Simulation summary

1. orthorhombic CsFePO4·6H2O (Imm2, orthorhombic): r²SCAN+U mean spins with what they induce (Fe) 4 μB